Calculated properties

Q: What does r2SCAN+rVV10 give for Al3SbTe3 (C2221)?
A: The cell volume is 868.0 Å³, the number of atoms in the cell is 28 and the volume per atom is 31.00 Å³.

Q: What does PET-MAD-S 1.6 (machine-learned potential) give for As2Te3 (R-3c)?
A: The cell volume (hexagonal axes) is 936.8 Å³ and the number of formula units Z is 6.

Task: estimate the r2SCAN+D3(BJ)-ATM+SOC result for Ni3Ti-type Pt3Ti.
Answer: cell volume 239.3 Å³ and number of formula units Z 4

Task: estimate the DFT-r2SCAN result for IrLi (P-6m2).
Answer: cell volume (2 atoms) 26.50 Å³

Task: estimate the r2SCAN+U result for CuSiF6 (P-1).
Answer: cell volume (Z = 1) 86.88 Å³

Q: What does DFT-PBE give for GdMoN2S (Cmcm)?
A: The cell volume is 295.2 Å³ and the number of atoms in the cell is 20.

Q: What does DFT-PBEsol give for N2NbSeY (P-6m2)?
A: The cell volume is 153.0 Å³ and the number of atoms in the cell is 10.

Task: estimate the DFT-r2SCAN result for AlCoIrV (F-43m).
Answer: cell volume (Z = 4) 207.0 Å³

Q: What does r2SCAN+rVV10 give for MgCdS2 (Pna21)?
A: The cell volume is 378.6 Å³ and the number of formula units Z is 4.

Task: estimate the DFT-r2SCAN result for K6MgH8 (Fm-3m).
Answer: cell volume 1262 Å³, number of atoms in the cell 60 and volume per atom 21.04 Å³

Q: What does DFT-r2SCAN give for AlCa (P63/mmc)?
A: The cell volume is 254.4 Å³, the number of formula units Z is 4 and the volume per atom is 31.79 Å³.

Q: What does DFT-r2SCAN give for B20 cobalt monogermanide (P213)?
A: The cell volume (Z = 4) is 96.06 Å³.

Task: estimate the DFT-r2SCAN result for CaSn2Zn (Cmcm).
Answer: cell volume 394.7 Å³ and number of atoms in the cell 16

Task: estimate the vdW-DF3-opt1 result for AlAsBi3Ga3 (Pmm2).
Answer: cell volume (8 atoms) 235.4 Å³ and volume per atom 29.42 Å³

Task: estimate the r2SCAN+D4 result for LuIr2 (Fd-3m).
Answer: cell volume (Z = 8) 412.6 Å³

Q: What does DFT-r2SCAN give for AuCu2Ti2 (P4/mbm)?
A: The cell volume is 147.4 Å³ and the number of atoms in the cell is 10.

Task: estimate the PBE+D3(BJ) result for Ag4C2F3N3 (P-62m) (remark: doubtful).
Answer: cell volume (Z = 1) 184.0 Å³

Q: What does DFT-r2SCAN give for As2Bi2Pd7Zn (C2/m)?
A: The cell volume (Z = 2) is 450.0 Å³.

Task: estimate the DFT-r2SCAN result for Ag6InSm (Fm-3m).
Answer: cell volume 625.6 Å³ and number of formula units Z 4

Task: estimate the r2SCAN+D3(BJ) result for zirconium tetrachloride (ZrCl4) (P2/c).
Answer: cell volume (10 atoms) 272.7 Å³

Task: estimate the PET-OMat-S (machine-learned potential) result for CoIr3Ge2 (P-6m2).
Answer: cell volume 84.39 Å³ and number of atoms in the cell 6

Task: estimate the r2SCAN+rVV10 result for Au4MoTe4 (P-1).
Answer: cell volume (Z = 8) 1762 Å³

Q: What does DFT-r2SCAN give for α-quartz silica (P3221)?
A: The cell volume (9 atoms) is 113.9 Å³.

Task: estimate the DFT-r2SCAN result for calcium nitride (Ca3N2) (P63/mmc).
Answer: cell volume (Z = 2) 191.1 Å³

Q: What does DFT-PBE give for InTi (R-3m)?
A: The cell volume (hexagonal axes, 6 atoms) is 120.6 Å³.

Task: estimate the DFT (LDA) result for hcp Nb (P63/mmc).
Answer: cell volume 35.01 Å³ and number of atoms in the cell 2

Task: estimate the DFT-PBEsol result for CdKSe4SnTl (I222).
Answer: cell volume (Z = 2) 436.7 Å³

Task: estimate the DFT-HSE06 result for Nb3Pd (Cmmm).
Answer: cell volume (8 atoms) 135.3 Å³

Task: estimate the DFT-r2SCAN result for TaPd9Sn2 (P4/mmm).
Answer: cell volume 189.8 Å³ and number of formula units Z 1

Q: What does DFT-r2SCAN give for Ru4Ni (Immm)?
A: The cell volume is 130.1 Å³ and the number of atoms in the cell is 10.

Task: estimate the DFT-PBEsol result for AgBrH3N (P21/m).
Answer: cell volume (12 atoms) 165.4 Å³

Q: What does MACE-MPA-0 (machine-learned potential) give for AlRu2MoN4 (P3m1)?
A: The cell volume (8 atoms) is 77.09 Å³.